First-principles data

HSE06 gives the Sc 2p3/2 core level of B2 ScAg (space group Pm-3m) a Fermi-level-referenced binding energy (BE) of 398.00 eV.

HSE06 predicts that the Y 3d5/2 core level of YWGe$_3$ (space group P6$_3$/mmc) has a Fermi-level-referenced binding energy (BE) of 156.51 eV.

r2SCAN gives the Ni 2p core level of NiCu (space group P4/nmm) (reference: NiAl, in space group 221) a Fermi-level-referenced binding energy (BE) of 852.03 eV, a chemical shift of the core level of -0.77 eV, an initial-state component of the XPS chemical shift of -0.05 eV and a final-state contribution to the CLS of -0.72 eV.

HSE06 predicts that the S 2p3/2 core level of In$_3$S$_4$ (space group Fd-3m) has a Fermi-level-referenced binding energy (BE) of 162.00 eV.

r2SCAN predicts that the Rh 3d core level of RhIn$_3$ (space group P4$_2$/mnm) (reference: rhodium, in space group 225) has a Fermi-level-referenced binding energy (BE) of 307.26 eV, a chemical shift of the core level of 0.06 eV, an initial-state component of the XPS chemical shift of -0.34 eV and a final-state contribution to the CLS of 0.40 eV.

r2SCAN gives the Fe 2p core level of ScFe$_4$Al$_8$ (space group I4/mmm) (reference: LaFePO, in space group 129) a Fermi-level-referenced binding energy (BE) of 707.01 eV, a chemical shift of the core level of 0.21 eV, an initial-state component of the XPS chemical shift of 0.20 eV and a final-state contribution to the CLS of 0.01 eV.

r2SCAN predicts that the Ti 2p core level of TiTaN$_2$ (space group P4/mmm) (reference: titanium, in space group 194) has a Fermi-level-referenced binding energy (BE) of 454.63 eV, a chemical shift of the core level of 0.83 eV, an initial-state component of the XPS chemical shift of 1.09 eV and a final-state contribution to the CLS of -0.25 eV.

r2SCAN predicts that the In 3d core level of Ti$_2$InN MAX phase (reference: indium, in space group 139) has a Fermi-level-referenced binding energy (BE) of 443.83 eV, a chemical shift of the core level of -0.07 eV, an initial-state component of the XPS chemical shift of -0.07 eV and a final-state contribution to the CLS of 0.01 eV.

r2SCAN predicts that the Ag 3d core level of Pd$_8$Cu$_2$Ag (space group C2/m) (reference: silver, in space group 225) has a Fermi-level-referenced binding energy (BE) of 367.45 eV, a chemical shift of the core level of -0.85 eV, an initial-state component of the XPS chemical shift of -0.76 eV and a final-state contribution to the CLS of -0.09 eV.

r2SCAN predicts that the Ta 4f core level of Ta4AlC2 (space group Cmcm) (reference: tantalum, in space group 229) has a Fermi-level-referenced binding energy (BE) of 22.82 eV, a chemical shift of the core level of 1.22 eV, an initial-state component of the XPS chemical shift of 1.08 eV and a final-state contribution to the CLS of 0.14 eV.

r2SCAN gives the C 1s core level of WC-type MoC (reference: graphite, in space group 194) a Fermi-level-referenced binding energy (BE) of 282.26 eV, a chemical shift of the core level of -2.14 eV, an initial-state component of the XPS chemical shift of -0.87 eV and a final-state contribution to the CLS of -1.27 eV.

r2SCAN predicts that the Rh 3d core level of B2 RhAl (space group Pm-3m) (reference: rhodium, in space group 225) has a Fermi-level-referenced binding energy (BE) of 307.69 eV, a chemical shift of the core level of 0.49 eV, an initial-state component of the XPS chemical shift of 0.11 eV and a final-state contribution to the CLS of 0.38 eV.

HSE06 predicts that the La 3d5/2 core level of C15 LaRh2 (space group Fd-3m) has a Fermi-level-referenced binding energy (BE) of 826.58 eV.

HSE06 predicts that the Nb 3d5/2 core level of CrB-type NbB (space group Cmcm) has a Fermi-level-referenced binding energy (BE) of 202.01 eV.

r2SCAN gives the Ge 3d core level of IrGe (space group Pnma) (reference: germanium, in space group 227) a Fermi-level-referenced binding energy (BE) of 28.78 eV, a chemical shift of the core level of -0.58 eV, an initial-state component of the XPS chemical shift of -0.31 eV and a final-state contribution to the CLS of -0.28 eV.

r2SCAN gives the Pb 4f core level of PbSe$_2$ (space group I4/mcm) (reference: lead, in space group 225) a Fermi-level-referenced binding energy (BE) of 137.59 eV, a chemical shift of the core level of 0.69 eV, an initial-state component of the XPS chemical shift of 0.14 eV and a final-state contribution to the CLS of 0.55 eV.